DFT results

Calculations on YNbAl4 in F-43m with DFT (r2SCAN) yield a mean atomic volume of 17.8 Å^3/atom.